Simulation summary

Crystal & Space group & Method & Result \\
\hline
vacancy-ordered double perovskite Cs2SnCl6 & - & PET-MAD-S 1.6 (machine-learned potential) & unit cell volume (36 atoms) 1148 Å³ \\
Cd2Zn3S3Se2 & R3m & GGA-PBEsol & unit cell volume (hexagonal axes) 681.5 Å³; number of formula units Z 3; volume per atom 22.72 Å³ \\
SnGeCO6 & P312, trigonal & GGA-PBEsol & unit cell volume (9 atoms) 81.29 Å³; volume per atom 9.032 Å³ \\
La2Fe2Al2C & C2/m & r²SCAN+rVV10 & unit cell volume 262.1 Å³; number of atoms in the cell 14 \\